First-principles data

IrGdBa3O6 [R-3c] by r²SCAN shifted to the HSE06 gap -> refractive index at long wavelengths 2.15, electronic permittivity 4.63, refractive index at 589 nm 2.22, birefringence at long wavelengths 0.127, birefringence at 589 nm 0.153, Abbe number 19
YK3Sb2Te6 [C2/m] by r²SCAN+rVV10 shifted to the HSE06 gap -> refractive index at long wavelengths 3.19, electronic permittivity 10.1, refractive index at 589 nm 5.44, birefringence at long wavelengths 0.471, birefringence at 589 nm 2.746, onset of direct absorption at 1 per μm 2.07 eV